DFT results

When VTe in Cmcm is calculated with SevenNet-0 (machine-learned potential) (remark: doubtful: it relaxed to a cell whose proportions differ from the given one's by over 8%), the cell volume is 176.2 Å³ and the number of formula units Z is 4.